Calculations on tetragonal KInCl2 (P4/mmm) with r2SCAN+rVV10 yield a hole mass (in the ab plane) of 0.33 m_e and a hole mass (along c) of 0.32 m_e.
With r2SCAN, we obtain for monoclinic Ag2S2O7 (C2/m) a volume of 14 Å³ per atom.
Calculations on CuAuSe2S2 (P21/m) with r2SCAN yield a highest phonon frequency of 365 cm-1, a highest longitudinal phonon frequency at gamma of 365 cm-1, a mean phonon frequency of 177 cm-1, a Debye temperature of the mean phonon frequency of 339 K, a widest phonon gap of 13 cm-1 and a zero point energy of 32.8 meV/atom.
With r2SCAN+rVV10, we obtain for RbK2Te3 (Cmcm) a width of hyperbolic range of 2.08 eV and a mean interband ε2 from 800 to 2500 nm of 0.17.
With r2SCAN, we obtain for tetragonal Mg3RhAu2 (P4/mmm) a nearest neighbours (Mg–Rh) of 2.69 Å and a nearest neighbours (Mg–Au) of 2.82 Å.
With r2SCAN, we obtain for PbMoO3(SeO3) (P-1) an elastic constant (C44) of 23.7 GPa, an elastic constant (C55) of 16.3 GPa, an elastic constant (C66) of 24.2 GPa, an elastic constant (C14) of 0.2 GPa, an elastic constant (C15) of -3.4 GPa and an elastic constant (C16) of -3.9 GPa.
Calculations on tetragonal CaAu6Ga (P4/mmm) with r2SCAN yield a unscreened plasma energy of free electrons of 4.92 eV, a least unscreened plasma energy over polarisations of 4.04 eV, a plasmonic quality −ε1/ε2 at 633 nm of 1.1, a sunlight absorbed by an opaque piece of 31 %, a daylight through a 10 nm film of 35 % and a width of hyperbolic range of 0.00 eV.
Calculations on monoclinic YPb2NbO6 (C2/m) with HSE06 yield a calculated smallest direct gap of 3.240 eV.
With PBEsol, we obtain for L21 Ni2MnGa a spin moment of Ni of 0.37 μB and a spin moment of Mn of 3.19 μB. When it is measured, the ordered moment is 0.24 μB (L2_1, for Ni, extrapolated to 0 K, polarised neutron scattering) and the ordered moment is 3.05 μB (for Mn, 220 K, powder neutron diffraction).
With r2SCAN+rVV10, we obtain for glassy Si0.58H0.42 (ρ = 1.839 g/cm³) (remark: a learned potential made the glass) an electronic dielectric constant of 8.40 and a static dielectric constant of 10.1.
With r2SCAN+U, we obtain for triclinic Ca2MnCrO6 (P-1) a Curie Weiss temperature of -71 K.
Calculations on the Fd-3m ZnAl2S4(111)/P63/mmc MoTe2(0001) heterointerface with r2SCAN+rVV10 with HSE06 band edges yield a valence offset (film less substrate) of -0.169 eV and a conduction offset (film less substrate) of 2.04 eV.
Calculations on triclinic Mn(SO4)F (P-1) with r2SCAN+U yield an effective density of valence states at 300 K of 4.1e+20 per cm³, a distance to the next valence band of its spin of 0.06 eV and a distance to the valence top of the other spin of 0.67 eV.
Calculations on Fe8Al2Si (R-3m) with r2SCAN yield a mean surface energy of the equilibrium shape of 2.20 J/m², a flatness of the equilibrium shape of 1, an elongation of the equilibrium shape of 1.01, a sphericity of the equilibrium shape of 0.96 and a formation energy of a 5 nm particle of 0.008 eV per atom.
Calculations on Sr2RhZn (Amm2) with r2SCAN yield a resistivity times mean free path along worst axis of 41.0 ×10⁻¹⁶ Ω m².
Calculations on tetragonal MgAs4 (P41212) with HSE06 yield a calculated band gap of 1.5 eV.